{"compound": "yttrium iridium boride (YIrB)", "space_group": "No. 62", "method": "r2SCAN", "mass per unit volume [g/cm³]": 9.77, "decomposition energy (negative if stable) [meV/atom]": 92, "cohesive energy E_c [eV atom⁻¹]": 6.53, "density of states at the Fermi energy [per eV per atom]": 0.40}
{"compound": "Ba3O(CO4)", "space_group": "No. 12", "method": "r2SCAN", "mass per unit volume [g/cm³]": 5.93, "cohesive energy E_c [eV atom⁻¹]": 5.64}